DFT results

Q: What does DFT-r2SCAN give for Cu3BO3 in R-3c?
A: The formation energy from the elements is -1.18 eV atom⁻¹.

Task: estimate the DFT-r2SCAN result for Sr3AgAu2Sb3 in P63/mmc.
Answer: formation energy from the elements -0.97 eV atom⁻¹

Q: What does PET-MAD-S 1.6 (machine-learned potential) give for MgGeN2 in P3m1?
A: The formation energy from the elements is -0.55 eV atom⁻¹.

Task: estimate the DFT-r2SCAN result for LuMnAl in P4/nmm.
Answer: formation energy from the elements -0.28 eV atom⁻¹